Computed values

With r2SCAN+U, we obtain for CrCuO3 (P-1) an energy above the ground-state hull of 85 meV/atom and a calculated density of 5.39 g/cc. Calculations on BiBr6RbSr (P-31c) with r2SCAN+rVV10 yield a NN Bi–Br separation of 2.87 Å, a NN Sr–Br separation of 3.04 Å and a NN Rb–Br separation of 3.38 Å. Calculations on holes in β-K2Te2 with HSE06 + spin-orbit coupling yield a thermopower at 900 K for a doping level of 1e+18 cm⁻³ of 596 uV/K, a thermopower at 900 K for a doping level of 1e+19 cm⁻³ of 403 uV/K and a thermopower at 900 K for a doping level of 1e+20 cm⁻³ of 216 uV/K. With r2SCAN+rVV10, we obtain for Tl5IBr4 (I4/mmm) a main component Vzz of the EFG tensor at I of 0.82 ×10²¹ V/m², an I quadrupolar asymmetry parameter ηQ of 0.00, a modulus of the iodine nuclear quadrupole coupling e²Qq/h of 13.7 MHz and a maximum iodine nuclear quadrupole resonance (NQR) frequency of 4.10 MHz. Calculations on AgTiTeO6 (C2/c) with r2SCAN yield a silver 4d occupation number per atom of 9.4, an Ag 4d-band center vs. VBM (occupied states) of -2.64 eV, a titanium 3d occupation number per atom of 1.9, a Ti 3d-band center vs. VBM (occupied states) of -3.50 eV, a tellurium 5s occupation number per atom of 0.7 and a Te 5s-band center vs. VBM (occupied states) of -9.69 eV. With r2SCAN + spin-orbit coupling, we obtain for RbPbCrF6 (P3) a mL(Cr) with spins along the c direction of -0.028 μB and an orbital moment per Cr atom (M ∥ a) of -0.026 μB. With PBEsol, we obtain for the (11-20) surface of C2Sn2Ta3Ti (P3m1) (4.8-Å-thick slab) a computed bandgap energy of 0.00 eV. With r2SCAN+D3(BJ), we obtain for MoS4V (Pm) a softest optical mode frequency at q = 0 (negative if unstable) of 170.6 1/cm. Calculations on C14H14Au2Cl2FeO2 (P-1) with r2SCAN+rVV10 yield an average Bader volume per Fe atom of 10.2 Å^3, an average Bader volume per Au atom of 28.1 Å^3, an average Bader volume per H atom of 6.1 Å^3, an average Bader volume per C atom of 9.7 Å^3, an average Bader volume per O atom of 14.1 Å^3 and an average Bader volume per Cl atom of 31.0 Å^3. With r2SCAN, we obtain for Ba2Au3Zn4Sn (P-4m2) a density of electronic states at εF of 0.52 per eV per atom. With r2SCAN shifted to the HSE06 gap + spin-orbit coupling, we obtain for Bi2Cl8Hg3S2 (C2/m) a refractive index n for 589 nm light polarised normal to (001) of 2.30, a refractive index along the b axis at 589 nm of 2.39 and a na(589 nm) of 2.40. Calculations on Mg2PdPt6 (P42/mnm) with r2SCAN yield a palladium 4d occupation number per atom of 9.4, a centroid of the occupied Pd 4d PDOS (EF = 0) of -2.80 eV, a platinum 5d occupation number per atom of 9.1 and a centroid of the occupied Pt 5d PDOS (EF = 0) of -3.15 eV. With r2SCAN, we obtain for Al5HfRh6 (Cmmm) a ΔHf of -1.12 eV atom⁻¹. With HISS, we obtain for φ-AgIn2 (I4/mcm) (at 0.5 GPa) a softest optical mode frequency at q = 0 (negative if unstable) of 54.30 1/cm. With r2SCAN, we obtain for EuO6RhSr3 (R-3c) an average Bader volume per Sr atom of 16.3 Å^3, an average Bader volume per Eu atom of 15.9 Å^3, an average Bader volume per Rh atom of 11.4 Å^3 and an average Bader volume per O atom of 13.8 Å^3. With r2SCAN+U shifted to the HSE06 gap, we obtain for TlBe2MoF8 (R-3) a n∞ of 1.58, a clamped-ion dielectric permittivity ε(∞) of 2.49, a RI at 589 nm of 1.60, a long-wavelength birefringence of 0.002, a birefringence Δn at 589 nm of 0.003 and an Abbe number (νd) of 43.